Simulation summary

La5TiSe4 in I4/m, tetragonal | r²SCAN (remark: another spin order may be lower) | total spin moment: 5.83 μB per formula unit
Cr4AlS8 in F-43m, cubic | WC | magnetic moment: 0.84 μB/formula unit
NH4NO3-II | r2SCAN+rVV10 | total spin moment: 0.00 μB/formula unit
Pt4Pd6LiNi in I4/mmm, tetragonal | optB86b-vdW+SOC (remark: another spin order may be lower) | total magnetic moment: 1.88 μB per formula unit
Mg4(CN2)N2 in P2/m | r²SCAN | magnetic moment: 0.00 μB per formula unit
YMn2Ge2 in Fmmm, orthorhombic | r²SCAN (remark: another spin order may be lower) | magnetic moment: 4.57 μB per formula unit
Zr3CdN in Pm-3m, cubic | r2SCAN+rVV10 | total magnetic moment per formula unit: 0.00 μB
MnHgS2 in Pmc21 | HSE03 (remark: not the ground state) | net magnetic moment: 5.0 μB/formula unit